First-principles data

HSE06, on the structure from r2SCAN+U, of the electrons alone, at long wavelengths predicts that Ba3Fe3SbSi2O14 (P321) has a refractive index of 1.851 and a birefringence Δn of 0.043. HSE predicts that Si (remark: of the electrons alone, at long wavelengths) has a refractive index of 3.34 and a birefringence Δn of 0.000. In the lab, Si (Fd-3m) shows a refractive index of 3.4 (diamond, 300 K).